Computed values

* Ga3Ru4Fe [#123]: r2SCAN maximum integrated spin magnetization within an atomic sphere 3.11 μ_B
* NiVSi [#11]: r2SCAN maximum integrated spin magnetization within an atomic sphere 1.27 μ_B
* RuInCa2O6 [#14]: r2SCAN maximum integrated spin magnetization within an atomic sphere 1.59 μ_B, energy of the most stable non-altermagnetic spin configuration with respect to the most stable altermagnetic one -2.3 meV per magnetic atom
* NiLa3SiS7 [#1]: r2SCAN maximum integrated spin magnetization within an atomic sphere 1.01 μ_B
* MnFe [Pmma]: r2SCAN maximum integrated spin magnetization within an atomic sphere 3.62 μ_B
* Ga3Pt4MnCa2 [#115]: r2SCAN maximum integrated spin magnetization within an atomic sphere 3.98 μ_B
* V4Mn5Ga [P4/mmm]: r2SCAN maximum integrated spin magnetization within an atomic sphere 3.16 μ_B
* C6H4CoN4O2 [P212121]: r2SCAN+rVV10 maximum integrated spin magnetization within an atomic sphere 2.44 μ_B, average spin splitting in the highest 1 eV of occupied states 0.002 eV, splitting between spin-up and spin-down bands averaged over the bottom 1 eV of empty states 0.005 eV, energy of the most stable non-altermagnetic spin configuration with respect to the most stable altermagnetic one 0.3 meV per magnetic atom
* Pu2NaRb3Se6 [#12]: r2SCAN+rVV10 maximum integrated spin magnetization within an atomic sphere 4.19 μ_B
* PdMnRbCl6 [#8]: r2SCAN+U+rVV10 maximum integrated spin magnetization within an atomic sphere 4.34 μ_B
* Os2FrO6 [#227]: r2SCAN maximum integrated spin magnetization within an atomic sphere 0.65 μ_B, energy of the most stable non-altermagnetic spin configuration with respect to the most stable altermagnetic one -0.2 meV per magnetic atom
* AlMn5 [#65]: r2SCAN maximum integrated spin magnetization within an atomic sphere 3.82 μ_B